Calculated properties

Formula  Symmetry  Functional  Magnetic moment [μB/formula unit]
HgIn2Se3  Pmma  r2SCAN+rVV10  0.00
Rh₆FeCr₅  Immm  r2SCAN meta-GGA  0.00
Bi2Ti2O7  P21  r2SCAN+U  0.00
NiCuSe₂  P-1  r2SCAN meta-GGA  0.00
Cu2Mg2Hg3CdGa2Te10  C2  r2SCAN meta-GGA  0.00
rhombohedral AlLaO₃  -  DFT (PBEsol)  0.00
PuIClF  R3m  r2SCAN+rVV10  5.0
Ni₃LiO₄  Pm-3m  r2SCAN meta-GGA  0.00
MoPbO₄  Cmcm  r2SCAN meta-GGA  0.00
NbLuBa₂O₆  Fm-3m  r2SCAN meta-GGA  0.00
CsF₃  R-3m  r2SCAN+rVV10  0.00
Zr₂ScKO₂N₂  R-3m  r2SCAN meta-GGA  0.00